Calculations on Mn₃Pd₂Ni₂ [No. 160] with DFT (PBE) (remark: not the ground state; doubtful) yield a volume of the conventional unit cell (hexagonal axes, Z = 3) of 266.5 Å³. With DFT (PBE), we obtain for NiCu8Sn3 [I-4m2] a volume of the unit cell (24 atoms) of 355.8 Å³. Calculations on AgCuIn4 [I422] with DFT (r2SCAN) yield a volume of the conventional unit cell of 251.3 Å³ and a number of formula units Z of 2. Calculations on TiSb(PO4)3 [R-3] with r2SCAN+U+rVV10 yield a conventional cell volume (hexagonal axes, 102 atoms) of 1316 Å³ and a volume per atom of 12.90 Å³. Calculations on ZrIrBi [No. 216] with r2SCAN+rVV10 yield a cell volume V (Z = 4) of 264.8 Å³. With rigid-ion Morse (force field), we obtain for SnSiGe₂O₈ [No. 3] a volume of the unit cell (12 atoms) of 117.9 Å³. With DFT (r2SCAN), we obtain for MnTeS₂ [No. 166] (remark: doubtful) a unit cell volume (hexagonal axes, Z = 3) of 265.1 Å³. Calculations on Th₃RuTe₂ [No. 12] with DFT (r2SCAN) yield a cell volume (Z = 4) of 739.7 Å³. Calculations on MnCoNi₂B₄ [No. 25] with DFT (r2SCAN) yield a unit cell volume of 63.68 Å³ and a number of formula units Z of 1. Calculations on CsCaScF₆ [No. 174] with hybrid DFT (HSE06) yield a conventional cell volume of 126.4 Å³ and a number of atoms in the cell of 9. With DFT (LDA), we obtain for InTe [No. 140] a cell volume V of 474.6 Å³, a number of atoms in the cell of 16 and a volume per atom of 29.66 Å³. With vdW-DF-cx, we obtain for RbYSTe [No. 160] a conventional cell volume (hexagonal axes) of 372.6 Å³ and a number of atoms in the cell of 12.